First-principles data

Sr2MgH6 [P-3m1] was studied in r2SCAN meta-GGA, where its volume of the conventional unit cell (Z = 1) equals 108.5 Å³.
rhombohedral Si3BC3P [R3m] was studied in r²SCAN+rVV10, where its volume of the conventional unit cell (hexagonal axes, Z = 3) equals 255.4 Å³.
CrMoNi8 [P4/m] was studied in HSE06 hybrid DFT, where its volume of the conventional unit cell (10 atoms) equals 108.5 Å³.
Within r²SCAN+U, ilmenite-type magnesium metatitanate is found to have a volume of the conventional unit cell (hexagonal axes) of 307.8 Å³, a number of formula units Z of 6 and a volume per atom of 10.26 Å³.
Within r²SCAN+rVV10, Au2SnMoS6 [P21/m] is found to have a volume of the conventional unit cell of 416.0 Å³, a number of formula units Z of 2 and a volume per atom of 20.80 Å³.
tetragonal Mn3Ta2O8 [I41/a] was studied in r²SCAN+rVV10, where its volume of the conventional unit cell (Z = 8) equals 1222 Å³.
rhombohedral Ge3Sb2Se2Te4 [R3m] was studied in r²SCAN+rVV10, where its volume of the conventional unit cell (hexagonal axes, Z = 3) equals 919.5 Å³.
Within r2SCAN meta-GGA, NaLiAu [Pnma] is found to have a volume of the conventional unit cell of 245.8 Å³ and a number of formula units Z of 4.
BaSnF6 [Fm-3m] was studied in r2SCAN meta-GGA, where its volume of the conventional unit cell equals 757.4 Å³ and its number of atoms in the cell equals 32.
monoclinic aluminium niobate [P2/c] was studied in WC, where its volume of the conventional unit cell equals 121.0 Å³ and its number of atoms in the cell equals 12.
Within r²SCAN+rVV10, TaMoTe4 [Pmn21] is found to have a volume of the conventional unit cell of 312.6 Å³ and a number of atoms in the cell of 12.
Hf2Ti9SbO24 [P1] was studied in HSE06 hybrid DFT, where its volume of the conventional unit cell (Z = 2) equals 769.0 Å³.
monoclinic AuSbSe [C2/m] was studied in PET-OMAD-S (machine-learned potential), where its volume of the conventional unit cell equals 296.2 Å³, its number of formula units Z equals 4 and its volume per atom equals 24.68 Å³.
tetragonal HfW [P4/nmm] was studied in HSE12s, where its volume of the conventional unit cell equals 75.63 Å³ and its number of formula units Z equals 2.
cubic Fe13Sn3 [Pm-3m] was studied in DFT (PBEsol), where its volume of the conventional unit cell equals 200.7 Å³ and its number of formula units Z equals 1.
Within MACE-MPA-0 (machine-learned potential), rhombohedral SrCaPt3O8 [R3m] is found to have a volume of the conventional unit cell (hexagonal axes, 39 atoms) of 550.8 Å³.